Simulation summary

monoclinic As2CoIrTi2 in Pm; DFT-r2SCAN; conventional cell volume (24 atoms): 379.0 Å³
orthorhombic HfSi2Ta3 in Fmm2; r2SCAN+SOC; conventional cell volume: 396.1 Å³; number of formula units Z: 4
La2Pd3AuAs4 in P-4m2; DFT-r2SCAN; conventional cell volume (Z = 1): 201.6 Å³; volume per atom: 20.16 Å³
Ni5SnGe in P4/mmm; DFT-r2SCAN; conventional cell volume: 89.39 Å³; number of formula units Z: 1
monoclinic Ge5P8Si in Cc; PET-MAD-S 1.6 (machine-learned potential); conventional cell volume: 1233 Å³; number of formula units Z: 4
monoclinic AlN8ScY6 in P2/m; DFT-r2SCAN; conventional cell volume: 215.8 Å³; number of formula units Z: 1
rock-salt barium monosulfide; PBE+SOC; conventional cell volume (8 atoms): 268.1 Å³
Cs4Pr6C2I13 in I41/amd; r2SCAN+rVV10; conventional cell volume (100 atoms): 4085 Å³
ZrS2O6 in P-3m1; r2SCAN+D3(BJ); conventional cell volume (Z = 1): 131.0 Å³
tetragonal Li2BaSiO4 (barium lithium orthosilicate) in I-42m; rigid-ion Morse (force field); conventional cell volume: 197.8 Å³; number of atoms in the cell: 16
Sc2CrRh5B2 in P4/mbm; DFT-PBE; conventional cell volume (20 atoms): 268.6 Å³
KCuTe2Se2 in P212121; DFT-r2SCAN; conventional cell volume (24 atoms): 715.2 Å³
fluorite-type LaH2 in Fm-3m; DFT-PBEsol; conventional cell volume: 175.1 Å³; number of atoms in the cell: 12; volume per atom: 14.59 Å³
orthorhombic Ge2Si in Imm2; TM; conventional cell volume: 257.4 Å³; number of atoms in the cell: 12
Pd2Au in Immm; DFT-PBEsol; conventional cell volume: 92.03 Å³; number of formula units Z: 2
triclinic C14H28MnN2O12S2 in P-1; r2SCAN+rVV10; conventional cell volume: 539.9 Å³; number of formula units Z: 1
CsCl-type RuZr; DFT-PBEsol; conventional cell volume (2 atoms): 33.66 Å³; volume per atom: 16.83 Å³
antiperovskite Sc3InN in Pm-3m; DFT-PBEsol; conventional cell volume (Z = 1): 86.15 Å³; volume per atom: 17.23 Å³
trigonal Hg4SSeTe2 in P3m1; Stillinger-Weber (force field); conventional cell volume: 239.3 Å³; number of atoms in the cell: 8
orthorhombic CSiW2 in Pmm2; DFT-r2SCAN; conventional cell volume (Z = 1): 52.31 Å³; volume per atom: 13.08 Å³
tetragonal As4Ge2MgZn in I-4; DFT-PBEsol; conventional cell volume: 375.9 Å³; number of formula units Z: 2
CoPt15Se16 in Fmmm; r2SCANh; conventional cell volume: 2738 Å³; number of atoms in the cell: 128
monoclinic AlGaO8V2 in C2; DFT-r2SCAN; conventional cell volume: 459.8 Å³; number of formula units Z: 2
β-manganous sulfide in F-43m; DFT-PBEsol; conventional cell volume (Z = 4): 153.3 Å³; volume per atom: 19.16 Å³